DFT results

Mg on Si(001) by r²SCAN with HSE06 band edges => Schottky barrier Φ$_n$ 0.24 eV, Schottky barrier Φ$_p$ 0.88 eV [experiment: Mg on Si: Schottky barrier for electrons 0.62 eV (single crystal, (111) face, n-type, C-V), Schottky barrier for holes 0.56 eV (single crystal, (111) face, p-type, C-V)]